At the DFT-HSE06 level, a-Si$_{0.94}$La$_{0.06}$O$_{1.97}$ (remark: a learned potential made the glass) shows a calculated band gap including tail states of 6.173 eV.
According to DFT-HSE06, a-Si$_{0.35}$Al$_{0.23}$Sc$_{0.23}$Y$_{0.19}$O$_{x}$N$_{y}$ (N/(N+O) = 0.07) (remark: a learned potential made the glass) has a calculated band gap including tail states of 5.000 eV.